Computed values

r2SCAN meta-GGA gives Zr6Co5Ir in Cmmm a conventional cell volume (24 atoms) of 403.2 Å³.
r2SCAN+U predicts that CsFe(SO4)2 in P-3 has a conventional cell volume of 184.4 Å³, a number of atoms in the cell of 12 and a volume per atom of 15.37 Å³.
r2SCAN meta-GGA predicts that palladium(II) metaarsenate in No. 162 has a conventional cell volume (9 atoms) of 95.13 Å³.
r2SCAN meta-GGA predicts that V12MoSn3 in Pmmm has a conventional cell volume (Z = 1) of 237.3 Å³.